Simulation summary

With r²SCAN+U, we obtain for CoF9Pd2 (space group C2) (remark: has imaginary modes) a lowest phonon frequency ω_min (imaginary shown as negative) of -130 cm⁻¹.
Calculations on AgMnO6Te (space group P-31c) with r2SCAN (remark: has imaginary modes) yield a lowest phonon frequency ω_min (imaginary shown as negative) of -82 cm⁻¹.
With r2SCAN, we obtain for Nb5Si3 (space group P6_3/mcm) (remark: has imaginary modes) a lowest phonon frequency ω_min (imaginary shown as negative) of -50 cm⁻¹ and a maximum phonon frequency of 437 cm⁻¹.
Calculations on AgLaO4Ti (space group P4/nmm) with r2SCAN (remark: has imaginary modes) yield a lowest phonon frequency ω_min (imaginary shown as negative) of -14 cm⁻¹ and a maximum phonon frequency of 848 cm⁻¹.
With r2SCAN, we obtain for AgO6ScSe2 (space group Pnma) (remark: has imaginary modes) a lowest phonon frequency ω_min (imaginary shown as negative) of -79 cm⁻¹, a maximum phonon frequency of 889 cm⁻¹ and a highest zone-centre LO frequency of 889 cm⁻¹.
With r2SCAN, we obtain for GdTaO4 (space group Cmc21) (remark: has imaginary modes) a lowest phonon frequency ω_min (imaginary shown as negative) of -83 cm⁻¹, a maximum phonon frequency of 939 cm⁻¹ and a highest zone-centre LO frequency of 906 cm⁻¹.
With r2SCAN, we obtain for CuO5SrTe (space group C2/c) (remark: has imaginary modes) a lowest phonon frequency ω_min (imaginary shown as negative) of -36 cm⁻¹ and a maximum phonon frequency of 772 cm⁻¹.
With r²SCAN+rVV10, we obtain for OPb (space group Aem2) (remark: has imaginary modes) a lowest phonon frequency ω_min (imaginary shown as negative) of -120 cm⁻¹, a maximum phonon frequency of 533 cm⁻¹ and a highest zone-centre LO frequency of 533 cm⁻¹.
With r2SCAN, we obtain for Sn2P3O10 (space group P21/m) (remark: has imaginary modes) a lowest phonon frequency ω_min (imaginary shown as negative) of -272 cm⁻¹.
With r²SCAN+U, we obtain for MnIn(BF4)F2 (space group C2) (remark: has imaginary modes) a lowest phonon frequency ω_min (imaginary shown as negative) of -20 cm⁻¹, a maximum phonon frequency of 1113 cm⁻¹ and a highest zone-centre LO frequency of 1106 cm⁻¹.
With r2SCAN, we obtain for CuSnTm (space group P6_3/mmc) (remark: has imaginary modes) a lowest phonon frequency ω_min (imaginary shown as negative) of -109 cm⁻¹ and a maximum phonon frequency of 221 cm⁻¹.
Calculations on BaCuLaS2Te (space group Cmcm) with r²SCAN+rVV10 (remark: has imaginary modes) yield a lowest phonon frequency ω_min (imaginary shown as negative) of -22 cm⁻¹, a maximum phonon frequency of 279 cm⁻¹ and a highest zone-centre LO frequency of 279 cm⁻¹.
With r2SCAN, we obtain for LiZr2(AsO4)3 (space group R-3c) (remark: has imaginary modes) a lowest phonon frequency ω_min (imaginary shown as negative) of -93 cm⁻¹, a maximum phonon frequency of 1035 cm⁻¹ and a highest zone-centre LO frequency of 1035 cm⁻¹.
Calculations on N4TaZr3 (space group R-3m) with r2SCAN (remark: has imaginary modes) yield a lowest phonon frequency ω_min (imaginary shown as negative) of -101 cm⁻¹ and a maximum phonon frequency of 538 cm⁻¹.
Calculations on T′-phase CuO4Sm2 with r2SCAN (remark: has imaginary modes) yield a lowest phonon frequency ω_min (imaginary shown as negative) of -55 cm⁻¹, a maximum phonon frequency of 607 cm⁻¹ and a highest zone-centre LO frequency of 599 cm⁻¹.
Calculations on SSe (space group C2) with r²SCAN+rVV10 (remark: has imaginary modes) yield a lowest phonon frequency ω_min (imaginary shown as negative) of -34 cm⁻¹, a maximum phonon frequency of 421 cm⁻¹ and a highest zone-centre LO frequency of 421 cm⁻¹.
Calculations on Cl2N2O4PdRb2 (space group Cmce) with r2SCAN (remark: has imaginary modes) yield a lowest phonon frequency ω_min (imaginary shown as negative) of -46 cm⁻¹, a maximum phonon frequency of 1434 cm⁻¹ and a highest zone-centre LO frequency of 1433 cm⁻¹.
Calculations on CrLaN4Y (space group P2_1/m) with r2SCAN (remark: has imaginary modes) yield a lowest phonon frequency ω_min (imaginary shown as negative) of -60 cm⁻¹, a maximum phonon frequency of 942 cm⁻¹ and a highest zone-centre LO frequency of 942 cm⁻¹.
Calculations on B3Ca4EuO10 (space group Cm) with r2SCAN (remark: has imaginary modes) yield a lowest phonon frequency ω_min (imaginary shown as negative) of -28 cm⁻¹, a maximum phonon frequency of 1359 cm⁻¹ and a highest zone-centre LO frequency of 1351 cm⁻¹.
Calculations on BaSrCaMoO6 (space group F-43m) with r2SCAN (remark: has imaginary modes) yield a lowest phonon frequency ω_min (imaginary shown as negative) of -153 cm⁻¹ and a maximum phonon frequency of 833 cm⁻¹.
Calculations on GaLaO3 (space group I4/mcm) with r2SCAN (remark: has imaginary modes) yield a lowest phonon frequency ω_min (imaginary shown as negative) of -94 cm⁻¹ and a maximum phonon frequency of 731 cm⁻¹.
With r²SCAN+U, we obtain for KCrF6 (space group R-3) (remark: has imaginary modes) a lowest phonon frequency ω_min (imaginary shown as negative) of -161 cm⁻¹, a maximum phonon frequency of 751 cm⁻¹ and a highest zone-centre LO frequency of 746 cm⁻¹.
With r2SCAN, we obtain for CaLa2N6Ta2 (space group I4/mmm) (remark: has imaginary modes) a lowest phonon frequency ω_min (imaginary shown as negative) of -32 cm⁻¹, a maximum phonon frequency of 929 cm⁻¹ and a highest zone-centre LO frequency of 832 cm⁻¹.
Calculations on WSe2 (space group P-6m2) with r²SCAN+rVV10 (remark: has imaginary modes) yield a lowest phonon frequency ω_min (imaginary shown as negative) of -8 cm⁻¹ and a maximum phonon frequency of 310 cm⁻¹.
With r2SCAN, we obtain for O9Pb3TiZr2 (space group Cm) (remark: has imaginary modes) a lowest phonon frequency ω_min (imaginary shown as negative) of -49 cm⁻¹, a maximum phonon frequency of 806 cm⁻¹ and a highest zone-centre LO frequency of 734 cm⁻¹.
Calculations on LuNi2O4 (space group Fd-3m) with r²SCAN+U (remark: has imaginary modes) yield a lowest phonon frequency ω_min (imaginary shown as negative) of -81 cm⁻¹.
Calculations on Ag2GeSSe2 (space group Cmc2_1) with r²SCAN+rVV10 (remark: has imaginary modes) yield a lowest phonon frequency ω_min (imaginary shown as negative) of -12 cm⁻¹, a maximum phonon frequency of 358 cm⁻¹ and a highest zone-centre LO frequency of 358 cm⁻¹.
Calculations on AgBGe2O6 (space group C2/c) with r2SCAN (remark: has imaginary modes) yield a lowest phonon frequency ω_min (imaginary shown as negative) of -33 cm⁻¹, a maximum phonon frequency of 1098 cm⁻¹ and a highest zone-centre LO frequency of 1098 cm⁻¹.
With r2SCAN, we obtain for BaBi2Ca2O7 (space group I4/mmm) (remark: has imaginary modes) a lowest phonon frequency ω_min (imaginary shown as negative) of -397 cm⁻¹.
Calculations on cubic perovskite BaO3Ti with r2SCAN (remark: has imaginary modes) yield a lowest phonon frequency ω_min (imaginary shown as negative) of -226 cm⁻¹, a maximum phonon frequency of 749 cm⁻¹ and a highest zone-centre LO frequency of 662 cm⁻¹.
Calculations on Ba3FeGe5O14 (space group C2) with r²SCAN+U (remark: has imaginary modes) yield a lowest phonon frequency ω_min (imaginary shown as negative) of -115 cm⁻¹, a maximum phonon frequency of 878 cm⁻¹ and a highest zone-centre LO frequency of 871 cm⁻¹.
With r²SCAN+U, we obtain for orthorhombic NiO3Y (remark: has imaginary modes) a lowest phonon frequency ω_min (imaginary shown as negative) of -232 cm⁻¹.